Crystal; Space group; Theory; Result
trigonal CuGe2ZrO5; P3m1; DFT (LDA); cell volume (9 atoms) 123.2 Å³
rhombohedral Sn3SbO4F3; R3; WC; volume of the unit cell (hexagonal axes, Z = 3) 566.5 Å³
Ir3NiGeSi3; Pm; SevenNet-l3i5 (machine-learned potential); "unit-cell volume 114.4 Å³; number of atoms in the cell 8"
ε-indium monoselenide; P-6m2; PET-OMAD-S+D3(BJ) (machine-learned potential); "unit cell volume 218.6 Å³; number of formula units Z 4"